First-principles data

Fr2MgFe(CN)6 in Fm-3m
functional: r2SCAN meta-GGA
E<sub>hull</sub>: 0.0 meV/atom
density ρ: 4.02 g cm⁻³
formation energy with SOC: -0.398 eV/atom

Bi2STeBr2 in P3m1
functional: rVV10
remark: without LO-TO splitting
highest optical phonon frequency at Γ: 228 1/cm

Ca<sub>2</sub>MoN<sub>3</sub> in C2/c, no. 15
functional: r2SCAN meta-GGA
Drude plasma frequency: 0.78 eV
Fermi-surface rms average of v<sub>F</sub>: 1.35 ×10⁵ m/s
resistivity–mean free path product (ρλ): 123 ×10⁻¹⁶ Ω m²
plasma frequency along the direction where it is lowest: 0.65 eV
max. plasma freq.: 0.89 eV
best-axis ρλ: 94.2 ×10⁻¹⁶ Ω m²

PdAs2 in C2/c
functional: PET-MAD-S 1.6 (machine-learned potential)
remark: without LO-TO splitting
highest optical phonon frequency at Γ: 254 1/cm

Pd<sub>2</sub>CuGe in Cmcm, no. 63
functional: r2SCAN meta-GGA
main component V<sub>zz</sub> of the EFG tensor at Pd: -3.78 ×10²¹ V/m²
Pd-site field-gradient asymmetry parameter: 0.59
magnitude of C<sub>Q</sub>(Pd): 60.3 MHz
highest Pd NQR frequency: 17.1 MHz
main component V<sub>zz</sub> of the EFG tensor at Cu: -2.40 ×10²¹ V/m²
Cu-site field-gradient asymmetry parameter: 0.44

HfGeO4 in I41/a, Nb on Hf's site
functional: r²SCAN with HSE06 band edges
no. of unpaired electrons for defect charge +1: 0.00
no. of unpaired electrons for defect charge 0: 1
no. of unpaired electrons for defect charge -1: 2

Ba3SrBi2O9 in P-3m1
functional: r2SCAN meta-GGA
bandgap pressure coefficient α<sub>P</sub>: 52.5 meV/GPa
calculated change in band gap per unit volumetric strain: -5.15 eV
calculated logarithmic volume derivative of the minimum direct bandgap: -4.60 eV
bulk modulus B: 98.1 GPa

C<sub>2</sub>H<sub>12</sub>ClNNa<sub>2</sub>O<sub>8</sub>P<sub>2</sub> in P2<sub>1</sub>/m, no. 11
functional: r²SCAN+rVV10
electron effective mass at 3° from [10−1]: 0.88 m_e
effective mass of electrons in the plane perpendicular to that direction: 0.66 m_e